{"formula": "GaN", "case": "Ge atom occupying a Ga lattice site complexed with an As atom occupying a N lattice site (Ge_Ga–As_N)", "xc": "HSE06", "total magnetic moment in charge state +1 [Bohr magnetons]": 0}
{"formula": "Si", "case": "Fe at an interstitial site complexed with substitutional Ga (Fe_i–Ga_Si)", "xc": "HSE06", "total magnetic moment in charge state +1 [Bohr magnetons]": 4, "total magnetic moment in charge state 0 [Bohr magnetons]": 3}
{"formula": "4H-SiC", "sg": "P63mc, no. 186", "case": "O at an interstitial site complexed with a C antisite on the Si site (O_i–C_Si)", "xc": "HSE06", "remark": "C_Si–O_i can rearrange into a lower defect", "total magnetic moment in charge state 0 [Bohr magnetons]": 0}
{"formula": "sapphire (Al2O3)", "case": "N atom occupying an O lattice site complexed with a Ga atom occupying an Al lattice site (N_O–Ga_Al)", "xc": "HSE06", "total magnetic moment in charge state +3 [Bohr magnetons]": 0, "total magnetic moment in charge state +2 [Bohr magnetons]": 1, "total magnetic moment in charge state 0 [Bohr magnetons]": 1, "total magnetic moment in charge state -1 [Bohr magnetons]": 0}